Calculated properties

[MACE-MPA-0 (machine-learned potential)] Ge6STe5 (C2/m) (remark: without LO-TO splitting): highest zone-center phonon = 186 cm⁻¹
[r²SCAN] Mg5BaAs4 (P-3m1): nearest neighbours (Mg–As) = 2.65 Å, nearest neighbours (Ba–As) = 3.33 Å
[Meep, on r²SCAN] ThCo2Sn2 (P4/nmm): wire-grid extinction ratio at 365 nm = 28.7 dB, wire-grid transmittance at 365 nm = 65 %
[r²SCAN+rVV10] RhOSe (Iba2): formation energy = -0.60 eV per atom
[DFT-LDA] InSbTe2 (R3m): volume = 31.4 Å³ per atom
[HSE] InCdPS (R3m), sulfur-on-phosphorus antisite defect: transition level above valence band (+1/0) = 1.56 eV, transition level below conduction band (+1/0) = 0.01 eV
[r²SCAN+rVV10] C2H5N4Cl (P2_1): shear modulus = 6.6 GPa, Young's modulus = 17.4 GPa, Poisson ratio = 0.31, density = 1.55 g/cm³, hydrostatic bulk modulus = 14.6 GPa, universal anisotropy index = 1.6
[r²SCAN] Ni78Hf17Ca5 glass (remark: a learned potential made the glass): density = 9.944 g/cm³, formation energy = -0.194 eV/atom
[GGA-PBEsol] Cr2TaBC (Pmc2_1): calculated band gap = 0.00 eV
[r²SCAN] Ni3ZnAl2 (P4/mmm): bulk modulus = 174 GPa
[r²SCAN] Al5PtY3 (P-62m): elastic constant (C11) = 164 GPa, elastic constant (C12) = 46.5 GPa, elastic constant (C13) = 61.0 GPa, elastic constant (C33) = 166 GPa, elastic constant (C44) = 90.4 GPa
[SevenNet-0 (machine-learned potential)] CdZnH2O2F2 (Pm) (remark: without LO-TO splitting): highest zone-center phonon = 3402 cm⁻¹